[DFT (r2SCAN)] Li₃PtGe (P6̄): density = 6.29 g/cm³, cohesive energy = 3.16 eV/atom, states at Fermi level = 0.36 per eV per atom